Computed values

Q: What does r2SCAN+rVV10 give for Br8Cd2CsNp (P-3, no. 147)?
A: The modulus of the Np atomic spin moment with SO coupling is 3.62 μ_B and the net spin moment with SOC is 3.88 μB per formula unit.

Q: What does DFT-r2SCAN give for CuRh5V4 (P4/mmm, no. 123)?
A: The density of states at the Fermi energy is 0.84 per eV per atom.

Task: estimate the PBEsol+DMFT at 600 K with a fixed double counting, paramagnetic result for Ni2Pd5Zn (I4/mmm, no. 139) (double counting: fixed, kelvin: 600).
Answer: band gap of the paramagnetic state from DMFT 0.0 eV, DMFT mass enhancement 1/Z 1.80, Sommerfeld parameter γ per f.u. in dynamical mean-field theory (DMFT) 49.4 mJ/(mol K²), maximum single-axis long-lived local moment of the paramagnetic phase from DMFT 0.60 μ_B and largest unscreened (instantaneous) local moment along one axis within DMFT 1.07 μ_B

Task: estimate the DFT-r2SCAN result for CuIn5S8 (C2).
Answer: specific heat at constant volume at 298 K 0.357 J/(g K)

Q: What does DFT-r2SCAN give for Mg14NiSn (P-6m2, no. 187)?
A: The Ni 3d partial density of states at the Fermi level per eV per Ni atom is 0.45, the Sn 5s partial density of states at the Fermi level per eV per Sn atom is 0.049 and the Sn 5p partial density of states at the Fermi level per eV per Sn atom is 0.41.

Task: estimate the DFT-r2SCAN result for a configurationally random alloy of Zr5Si0.75Ga2.25 (P63/mcm, no. 193).
Answer: volume per atom 20 Å³/atom

Q: What does DFT-r2SCAN give for La2Ni2Sn (C2/c)?
A: The density of states at the Fermi energy is 0.60 per eV per atom.

Q: What does r2SCAN+rVV10 give for AsBiIn2 (I-42d, no. 122)?
A: The imaginary dielectric function ε2 (interband only) at 0.5 eV is 4.4, the imaginary dielectric function ε2 (interband only) at 0.75 eV is 4.5, the imaginary dielectric function ε2 (interband only) at 1 eV is 5.2, the imaginary dielectric function ε2 (interband only) at 1.25 eV is 7.6, the imaginary dielectric function ε2 (interband only) at 1.5 eV is 17 and the imaginary dielectric function ε2 (interband only) at 2 eV is 14.

Task: estimate the rMS-RPBEl result for AuPdV (Pmmm, no. 47) (1 + 1 superlattice).
Answer: calculated E_gap 0.0 eV

Q: What does r2SCAN with HSE06 band edges give for F vacancy in Ba2ScO3F (I4mm)?
A: The 300 K emission peak width (FWHM) for capture of a VBM hole by the 0 charge state is 0.52 eV.

Q: What does DFT-r2SCAN give for dihafnium silicide (Hf2Si) (I4/mcm, no. 140)?
A: The incompressibility is 148 GPa.

Q: What does DFT-r2SCAN give for Ca2ZnIn3 (Cm)?
A: The density of states at the Fermi energy is 0.34 per eV per atom.

Q: What does r2SCAN+U give for KZnFeF6 (Imma)?
A: The separation of the two highest valence bands in the VBM spin channel is 0.69 eV.

Q: What does r2SCAN with HSE06 band edges give for a vacancy on the Ta sublattice (V(Ta)) in As5Co5Ta4 (I-4, no. 82)?
A: The no-phonon line energy for hole trapping by the defect in charge state -2 is 1.13 eV, the relaxation energy E_rel (hole capture, initial charge -2) is 0.16 eV, the ⟨ħω⟩ (h⁺ capture, initial q = -2) is 26 meV, the lower-bound estimate of the Huang–Rhys parameter S for hole trapping in charge state -2 is 6.0, the classical hole capture barrier from the configuration coordinate diagram (initial charge -2) is 1.49 eV and the photoluminescence peak energy for radiative recombination of a valence-band hole with the defect in charge state -2 is 0.97 eV.

Task: estimate the DFT-r2SCAN result for WC-type rhenium mononitride.
Answer: volume per atom 10 Å³/atom

Q: What does r2SCAN with HSE06 band edges give for K on Ba's site in BaLa2Sc2O7 (P42/mnm)?
A: The emission bandwidth at 300 K for electron capture by a center of charge 0 is 0.66 eV.

Q: What does DFT-r2SCAN give for Lu2O6Ru (Pc, no. 7)?
A: The magnetic moment per atom is 0.0 Bohr magnetons per atom.

Q: What does r2SCAN+U give for NiO9Ru2Sr3 (P-3m1, no. 164)?
A: The in-plane (ab) hole effective mass is 2.6 mₑ.

Q: What does DFT-r2SCAN give for CaMgCu (Cmcm)?
A: The Cu 3d orbital occupancy per atom is 9.9 and the Cu 3d-band center vs. EF (occupied states) is -2.95 eV.

Task: estimate the DFT-r2SCAN result for AlAuHfNi (P-3m1, no. 164).
Answer: imaginary dielectric function ε2 (interband only) at 0.5 eV 27, imaginary dielectric function ε2 (interband only) at 0.75 eV 22, imaginary dielectric function ε2 (interband only) at 1 eV 31, imaginary dielectric function ε2 (interband only) at 1.25 eV 22, imaginary dielectric function ε2 (interband only) at 1.5 eV 18 and imaginary dielectric function ε2 (interband only) at 2 eV 16

Q: What does r2SCAN+rVV10 give for AgAuCl6Fr2 (I4/mmm, no. 139)?
A: The energy separation ΔE to the next valence band is 0.95 eV.

Q: What does DFT-r2SCAN give for CuSSeY (P3m1, no. 156)?
A: The Vzz at the Se nucleus is -10.1 ×10²¹ V/m², the asymmetry parameter η of the Se EFG tensor is 0.00, the Vzz at the S nucleus is 3.49 ×10²¹ V/m², the asymmetry parameter η of the S EFG tensor is 0.00, the magnitude of e²qQ/h at the S site is 5.85 MHz and the highest nuclear quadrupole resonance frequency of sulfur is 2.93 MHz.

Task: estimate the DFT-r2SCAN result for P4PdSi4 (P1, no. 1).
Answer: worst-axis resistivity scaling figure of merit ρ0 × λ 683 ×10⁻¹⁶ Ω m²

Task: estimate the DFT-r2SCAN result for Sr2Ir4InSn3 (P-4m2).
Answer: imaginary dielectric function ε2 (interband only) at 0.5 eV 62, imaginary dielectric function ε2 (interband only) at 0.75 eV 53, imaginary dielectric function ε2 (interband only) at 1 eV 36, imaginary dielectric function ε2 (interband only) at 1.25 eV 26, imaginary dielectric function ε2 (interband only) at 1.5 eV 22 and imaginary dielectric function ε2 (interband only) at 2 eV 17

Task: estimate the DFT-HSE06 result for Sr2Pd2Si (C2/c).
Answer: calculated E_gap 0.0 eV

Q: What does AM05 give for perovskite magnesium metagermanate?
A: The me* is 0.39 mₑ.

Q: What does DFT-r2SCAN give for hafnium titanate (HfTiO4) (P1, no. 1) (remark: signs depend on the cell's orientation)?
A: The piezoelectric coefficient e21 is 0.52 C m⁻², the piezoelectric coefficient e22 is 1.15 C m⁻², the piezoelectric coefficient e23 is 0.67 C m⁻², the piezoelectric coefficient e24 is 0.01 C m⁻², the piezoelectric coefficient e25 is -0.03 C m⁻² and the piezoelectric coefficient e26 is -0.12 C m⁻².

Task: estimate the r2SCAN with HSE06 band edges result for Mn at the Cu position (Mn(Cu)) in Cu2La2O2STe (P4mm, no. 99) (in the growth that favours it most).
Answer: formation energy at the VBM for charge state 0 1.45 eV, formation energy at the VBM for charge state -1 3.44 eV and formation energy at the VBM for charge state -2 5.81 eV

Q: What does DFT-r2SCAN give for Ga2P3O9F3 (P63/m)?
A: The n-type DOS effective mass is 0.56 mₑ, the effective density of states in the conduction band at 300 K is 1e+19 cm^-3, the energy separation to the next conduction band is 1.20 eV, the hole effective mass is 25 mₑ, the hole DOS effective mass is 20 mₑ and the NV (300 K) is 2.3e+21 cm^-3.

Q: What does r2SCAN+rVV10 shifted to the HSE06 gap give for Cl6InLiSn2 (R3, no. 146)?
A: The refractive index in the long-wavelength limit is 2.08, the ε_inf is 4.31, the real refractive index (589 nm) is 2.19, the Δn(λ → ∞) is 0.011, the birefringence at 589 nm is 0.024 and the Vd is 12.

Task: estimate the BEEF-vdW result for Al2AsIn3Sb4 (R3m, no. 160).
Answer: min. optical phonon freq. at Γ (imag. as negative) 23.79 cm-1

Q: What does r2SCAN+D4 give for S at the N position (S(N)) (site 3 of 7) in Al3GaIn3N7 (R3m, no. 160) (1 in 21)?
A: The energy of substitution is 0.9 eV.